DFT results

Ti₂Hf₄SiGe₃ in Amm2, orthorhombic was studied in PBEsol, where its cell volume V (20 atoms) equals 346.9 Å³ and its volume per atom equals 17.34 Å³.

Within vdW-DF2, Be (beryllium) in P6₃/mmc, hexagonal is found to have a cell volume V (2 atoms) of 15.56 Å³.

Within r2SCAN, Cu₂Sc₂Sb in P4/mbm, tetragonal is found to have a cell volume V of 180.9 Å³, a number of formula units Z of 2 and a volume per atom of 18.09 Å³.

Ca(H₂PO₂)₂ (calcium phosphinate) in C2/c, monoclinic was studied in r²SCAN+rVV10, where its cell volume V (Z = 4) equals 536.8 Å³.

Within r2SCAN, MoNaSi₂O₆ in P1̄, triclinic is found to have a cell volume V (20 atoms) of 220.0 Å³.

Within r2SCAN, Cu6TaVS8 in P-4m2 is found to have a cell volume V (16 atoms) of 321.3 Å³ and a volume per atom of 20.08 Å³.

Within r²SCAN+D4+SOC, MgBr₂ (magnesium dibromide) in R3̄m, rhombohedral is found to have a cell volume V (hexagonal axes) of 243.1 Å³, a number of atoms in the cell of 9 and a volume per atom of 27.01 Å³.

Within HSE06, TlRuSr₂O₆ in Fm3̄m, cubic (remark: not the ground state) is found to have a cell volume V (40 atoms) of 546.9 Å³.

Within PET-OMat-S+D3(BJ) (machine-learned potential), KAuTeSe2 in C2/c is found to have a cell volume V of 571.8 Å³ and a number of atoms in the cell of 20.

Within r²SCAN+rVV10, CsSeS2 in C2/c is found to have a cell volume V of 569.6 Å³, a number of formula units Z of 4 and a volume per atom of 35.60 Å³.

Within PBEsol, TiTaAl6 in P4/mmm is found to have a cell volume V (Z = 1) of 124.6 Å³.

WNi3P4 in P-6m2 was studied in r²SCAN+rVV10, where its cell volume V equals 103.6 Å³ and its number of atoms in the cell equals 8.